DFT results

* K2ScInI4Br2 (P-1), lattice parameters set to Rb2ScInI4Br2 values: r2SCAN meta-GGA ⟨dNN⟩ 2.964 Å, K-site bond length averaged over the 7 nearest neighbours 3.662 Å